Simulation summary

ordered MgSn0.5Si0.5P2 [I-4], Mg 2p core electrons, reference: magnesium, in space group 194 / r²SCAN / core-level binding energy referenced to the VBM 48.99 eV / XPS binding energy shift -0.51 eV / core-level shift in the initial-state approximation -1.45 eV / final-state screening contribution to the chemical shift 0.94 eV
strontium hafnium oxide Sr4Hf3O10 [I4/mmm], Hf 4f core electrons, reference: hafnium, in space group 194 / r²SCAN / core-level binding energy referenced to the VBM 13.50 eV / XPS binding energy shift -0.70 eV / core-level shift in the initial-state approximation -2.77 eV / final-state screening contribution to the chemical shift 2.07 eV